{"compound": "SrSc2S4", "space_group": "Pnma, No. 62", "method": "HSE", "volume of the conventional unit cell (28 atoms) [Å³]": 605.1}